Calculated properties

Calculations on zinc at the gallium position next to an arsenic vacancy in CuAu-I ordered InGaAs2 (modeled as an ordered alloy) with HSE06 yield an E_b for Zn_{Ga}^{1-} + V_{As}^{1+} + 2 h⁺ -> (Zn_{Ga}-V_{As})^{2+} (positive if bound) of 0.75 eV and an E_b for Zn_{Ga}^{1-} + V_{As}^{1+} -> (Zn_{Ga}-V_{As})^{0} (positive if bound) of 0.67 eV.

Calculations on TaCo6Al5 in Cmmm with r2SCAN yield a modulus of rigidity of 118 GPa, an elastic modulus of 292 GPa, a Poisson ratio of 0.24, a density of 7.72 g cm⁻³, a bulk modulus −V(∂P/∂V) of 183 GPa and a universal anisotropic index of 0.26.

Calculations on triclinic Mg2MnMoO6 in P1 with r²SCAN+U and HSE06 yield an optical dielectric constant of 5.98, an ionic contribution to the dielectric constant of 12.7, a RI of 2.45, a n_max − n_min of 0.438, a normal-incidence reflectivity from ε_∞ of 0.176 and an optical polarizability of 15.7 Å³ per formula unit.

Calculations on the Ni 2p core level of rocksalt NiO (reference: NiAl, in space group 221) with r2SCAN yield a BE relative to the VBM of 853.09 eV, a core-level ΔE_b of 0.29 eV, a core-level binding energy shift due to initial-state effects of -0.76 eV and a screening contribution to the core-level shift of 1.05 eV.

Calculations on monoclinic Mo2CoNiPt3 in C2/m with r2SCAN yield a ΔH_f of -0.26 eV per atom.

With r2SCAN, we obtain for Sc3Ni4Ge4 in Immm an average volume per atom of 14.9 Å³/atom.

With r²SCAN+rVV10, we obtain for pyrite-type PdAs2 (110) on top of cubic BAs (110) a closest atomic contact across the interface of 2.03 Å and an interfacial dipole energy of -0.408 eV.

With r²SCAN+rVV10, we obtain for orthorhombic CsYHgSe3 in Cmcm a magnetic moment per atom of 0.00 Bohr magnetons per atom.

With r²SCAN shifted to the HSE06 gap, we obtain for Ag2HgSiSeS3 in Cm a calculated absorption edge offset above E_g of 0.26 eV, a photon energy hν at the 10 per micron onset of direct absorption of 2.70 eV, an optical absorption coefficient for vertical transitions at a wavelength of 589 nm of 4.2 per μm and an ideal solar conversion efficiency of a 0.5 micron thick PV cell without phonon-assisted absorption of 23.9 %.

Calculations on tetragonal TaCu3 in P4/mmm with EAM (force field) (remark: doubtful) yield a highest Γ-point phonon frequency of the simulation cell of 273.5 1/cm.

Calculations on Sn2CdHgSe4 in P2/m with r2SCAN yield an average DOS within approximately ±0.2 eV of the Fermi level of 0.168 states/eV per atom.

With PBEsol, we obtain for monoclinic Mg2B3 in C2/m an average DOS within approximately ±0.4 eV of the Fermi level of 0.417 states/eV per atom and a highest Γ-point phonon frequency of the simulation cell of 1301 1/cm.

Calculations on Zr5Fe4Ru in P4/mmm with r2SCAN yield a ΔH_f of -0.17 eV per atom.

Calculations on Pd2CuBi in P4/mmm with r2SCAN yield a DOS(E_F) of 0.33 per eV per atom.

With r²SCAN+rVV10, we obtain for In3AlSb4 in P-43m (at 300 K) a phonon frequency below which 50% of the heat is carried of 31 1/cm and a phonon frequency below which 90% of the heat is carried of 64 1/cm.

With r²SCAN+rVV10, we obtain for zincblende InBi a modulus of rigidity of 16.4 GPa, an elastic modulus of 42.9 GPa, a Poisson ratio of 0.31, a density of 7.11 g cm⁻³, a bulk modulus −V(∂P/∂V) of 38.3 GPa and a universal anisotropic index of 0.74.

Calculations on rhombohedral InAlF6 in R-3 with r2SCAN yield a Fröhlich coupling constant α for electrons of 3.53, an e⁻ polaron binding energy of 217 meV, an effective mass of the electron polaron of 1.3 m₀ and a ⟨ħω_LO⟩ of 59 meV.

Calculations on BaSrAuGeSi2 in Fmmm with r2SCAN yield a barium electric field gradient (V_zz) of -4.34 ×10²¹ V/m², a η of the EFG at Ba of 0.96, an absolute value of the nuclear quadrupole coupling constant of barium of 24.8 MHz, a highest-frequency Ba NQR line of 14.2 MHz, a strontium electric field gradient (V_zz) of -1.25 ×10²¹ V/m² and a η of the EFG at Sr of 0.96.

Calculations on trigonal BaSrZn2O2Se2 in P3m1 (temp. 300 K) with r2SCAN yield an a-axis phonon thermal conductivity κ_ph of 4.3 W/(m·K), a κ_lat (b axis) of 4.3 W/(m·K) and a lattice thermal conductivity along the c axis of 2.2 W/(m·K).

Calculations on KH4F5 in I41/a with GW (G₀W₀@r²SCAN) yield a calculated min. direct gap of 13.34 eV, a QP renormalization factor Z_VBM of 0.84 and a CBM quasiparticle weight Z of 0.92.

With r2SCAN, we obtain for alpha-Zn2V2O7 a highest polar LO phonon frequency of 997 1/cm.

With r2SCAN, we obtain for cubic MnNiCuIn in F-43m a net magnetization of 0.88 T and a spin polarization at E_F of -21 %.

Calculations on orthorhombic Zr2(PO4)3 in Pbcn with r2SCAN yield a DOS(E_F) of 0.44 per eV per atom.

With r2SCAN, we obtain for tetragonal Ti4Mn5Al in P4/mmm an optical absorption per unit volume of a small spherical particle in water between 400 and 700 nm of 13 μm²/μm³ and an optical absorption per unit volume of a small spherical particle in water between 700 and 1350 nm of 6.4 μm²/μm³.

Calculations on hexagonal CuIn3Ga3Ge2 in P-62m with r2SCAN yield a mean net atomic charge of Cu from Bader analysis of -0.41 e, a mean net atomic charge of In from Bader analysis of 0.39 e, a mean net atomic charge of Ga from Bader analysis of 0.10 e and a mean net atomic charge of Ge from Bader analysis of -0.53 e.

With r²SCAN+rVV10, we obtain for Rb2GeOSe2 in C2/m (remark: elastically unstable) an elastic tensor component C11 of 21.6 GPa, an elastic tensor component C12 of 1.6 GPa, an elastic tensor component C13 of 14.5 GPa, an elastic tensor component C22 of 46.9 GPa, an elastic tensor component C23 of -2.5 GPa and an elastic tensor component C33 of 35.1 GPa.

Calculations on monoclinic RbMgMnBr5 in C2/c with r²SCAN+U+rVV10 shifted to the HSE06 gap yield a n(589 nm) at 6° from the a axis of 1.79, an index of refraction for b-polarized light (589 nm) of 1.80 and a n (λ = 589 nm, E nearly ⊥ ab) of 1.82.

Calculations on SrAcAsSe in R3m with r²SCAN+rVV10 shifted to the HSE06 gap yield a refractive index in the long-wavelength limit of 2.68, an optical dielectric constant of 7.21, a n at 589 nm of 3.19, a long-wavelength birefringence of 0.081, a birefringence at a wavelength of 589 nm of 0.023 and a photon energy hν at the 1 per micron onset of direct absorption of 1.76 eV.

With r²SCAN with HSE06 band edges, we obtain for the hydrogen interstitial in rutile (TiO2) (remark: further charges may be stable) a PL FWHM (300 K, hole capture, initial charge 0) of 0.57 eV.

With r²SCAN+U, we obtain for monoclinic InVF4 in C2/c a calculated min. direct gap of 1.10 eV.

With r2SCAN, we obtain for hexagonal Nb2Ni3Ga in P63/mmc a worst-axis ρ_0λ of 13.7 ×10⁻¹⁶ Ω m² and a spin polarisation of the current of 15 %.

Calculations on orthorhombic Nb14PdPt in Cmmm with r2SCAN yield a per-atom electron population of the occupied Nb(4d) states of 4.2, a mean energy of the filled niobium 4d states measured from the Fermi level of -1.84 eV, a per-atom electron population of the occupied Pd(4d) states of 9.1, a mean energy of the filled palladium 4d states measured from the Fermi level of -3.99 eV, a per-atom electron population of the occupied Pt(5d) states of 8.7 and a mean energy of the filled platinum 5d states measured from the Fermi level of -4.35 eV.